Calculated properties

Compound  Symmetry  Theory  Computed band gap [eV]
Ca2SrTe3  Immm  DFT-LDA  1.5
Be4TeO7  P63mc  HSEsol  4.9
La5Sn2N2  P4/mmm  r2SCAN+rVV10  0.0
Al4PtCo3  P4/mmm  r²SCAN  0.0
V2P  I4/mcm  rev-vdW-DF2  0.0
ordered Mo0.25W0.75Te2  Imm2  r2SCAN+rVV10  0.9
Mn3PS8  R-3m  r2SCAN+rVV10  0.4
Pt3Cu3Se8  R-3m  HSE  0.0